DFT results

Within r²SCAN+rVV10, Ba2GeP2 (space group P21/c) is found to have a single-crystal elastic constant C46 of -6.0 GPa.
Within r2SCAN, Li2Rh3B2 (space group Pbam) is found to have a single-crystal elastic constant C11 of 256 GPa, a single-crystal elastic constant C12 of 148 GPa, a single-crystal elastic constant C13 of 115 GPa, a single-crystal elastic constant C22 of 217 GPa, a single-crystal elastic constant C23 of 75.7 GPa and a single-crystal elastic constant C33 of 439 GPa.
monoclinic MgMnTi(PO4)3 (space group Cc) was studied in r²SCAN+U, where its single-crystal elastic constant C44 equals 53.4 GPa, its single-crystal elastic constant C55 equals 39.7 GPa, its single-crystal elastic constant C66 equals 45.3 GPa, its single-crystal elastic constant C15 equals -8.6 GPa, its single-crystal elastic constant C25 equals 16.1 GPa and its single-crystal elastic constant C35 equals 30.8 GPa.
Mg5RhAu6 (space group Immm) was studied in r2SCAN, where its single-crystal elastic constant C44 equals 61.5 GPa, its single-crystal elastic constant C55 equals 16.9 GPa and its single-crystal elastic constant C66 equals 64.0 GPa.
tetragonal Nb6VCu (space group I4/mmm) was studied in r2SCAN, where its single-crystal elastic constant C11 equals 238 GPa, its single-crystal elastic constant C12 equals 133 GPa, its single-crystal elastic constant C13 equals 132 GPa, its single-crystal elastic constant C33 equals 252 GPa, its single-crystal elastic constant C44 equals 32.4 GPa and its single-crystal elastic constant C66 equals 34.1 GPa.
tetragonal Ti8Ni3Pd (space group P4/mmm) was studied in r2SCAN, where its single-crystal elastic constant C11 equals 247 GPa, its single-crystal elastic constant C12 equals 89.8 GPa, its single-crystal elastic constant C13 equals 129 GPa, its single-crystal elastic constant C33 equals 178 GPa, its single-crystal elastic constant C44 equals 80.0 GPa and its single-crystal elastic constant C66 equals 59.9 GPa.
Within r²SCAN+U, triclinic V4O7F5 (space group P1) is found to have a single-crystal elastic constant C44 of 45.9 GPa, a single-crystal elastic constant C55 of 63.2 GPa, a single-crystal elastic constant C66 of 39.7 GPa, a single-crystal elastic constant C14 of -19.3 GPa, a single-crystal elastic constant C15 of 11.6 GPa and a single-crystal elastic constant C16 of -3.6 GPa.
monoclinic C16H19OP (space group Pc) was studied in r²SCAN+rVV10, where its single-crystal elastic constant C44 equals 6.0 GPa, its single-crystal elastic constant C55 equals 9.0 GPa, its single-crystal elastic constant C66 equals 7.3 GPa, its single-crystal elastic constant C15 equals 1.8 GPa, its single-crystal elastic constant C25 equals 0.3 GPa and its single-crystal elastic constant C35 equals -2.9 GPa.
Within r2SCAN, orthorhombic Co3PdGa4 (space group Pmmm) is found to have a single-crystal elastic constant C44 of 38.8 GPa, a single-crystal elastic constant C55 of 92.0 GPa and a single-crystal elastic constant C66 of 94.3 GPa.
Within r²SCAN+rVV10, monoclinic PtRhTe4 (space group P2/m) is found to have a single-crystal elastic constant C44 of 46.0 GPa, a single-crystal elastic constant C55 of 27.0 GPa, a single-crystal elastic constant C66 of 27.2 GPa, a single-crystal elastic constant C15 of 0.4 GPa, a single-crystal elastic constant C25 of 10.1 GPa and a single-crystal elastic constant C35 of -8.7 GPa.
Within r2SCAN, monoclinic MoCoPt6 (space group C2/m) is found to have a single-crystal elastic constant C11 of 386 GPa, a single-crystal elastic constant C12 of 211 GPa, a single-crystal elastic constant C13 of 176 GPa, a single-crystal elastic constant C22 of 363 GPa, a single-crystal elastic constant C23 of 223 GPa and a single-crystal elastic constant C33 of 386 GPa.
Within r2SCAN, Sr3SiP4 (space group Pnma) is found to have a single-crystal elastic constant C44 of 28.9 GPa, a single-crystal elastic constant C55 of 22.1 GPa and a single-crystal elastic constant C66 of 42.1 GPa.
VRh2Pt6 (space group C2/m) was studied in r2SCAN, where its single-crystal elastic constant C44 equals 134 GPa, its single-crystal elastic constant C55 equals 95.4 GPa, its single-crystal elastic constant C66 equals 142 GPa, its single-crystal elastic constant C15 equals 22.0 GPa, its single-crystal elastic constant C25 equals -1.0 GPa and its single-crystal elastic constant C35 equals -15.6 GPa.
Within r²SCAN+U, crednerite (CuMnO2) is found to have a single-crystal elastic constant C46 of -2.4 GPa.
monoclinic Ti3NiPd3As4 (space group Pm) was studied in r2SCAN, where its single-crystal elastic constant C44 equals 54.4 GPa, its single-crystal elastic constant C55 equals 55.0 GPa, its single-crystal elastic constant C66 equals 75.7 GPa, its single-crystal elastic constant C15 equals 1.0 GPa, its single-crystal elastic constant C25 equals -1.9 GPa and its single-crystal elastic constant C35 equals 6.1 GPa.
Within r²SCAN+rVV10, monoclinic La4Bi2N2S (space group C2/m) is found to have a single-crystal elastic constant C11 of 66.2 GPa, a single-crystal elastic constant C12 of 39.1 GPa, a single-crystal elastic constant C13 of 11.0 GPa, a single-crystal elastic constant C22 of 81.2 GPa, a single-crystal elastic constant C23 of 51.5 GPa and a single-crystal elastic constant C33 of 84.3 GPa.
Within r²SCAN+rVV10, tetragonal Sr2CoN (space group P4/mmm) is found to have a single-crystal elastic constant C11 of 105 GPa, a single-crystal elastic constant C12 of 27.1 GPa, a single-crystal elastic constant C13 of 5.5 GPa, a single-crystal elastic constant C33 of 235 GPa, a single-crystal elastic constant C44 of 10.4 GPa and a single-crystal elastic constant C66 of 24.5 GPa.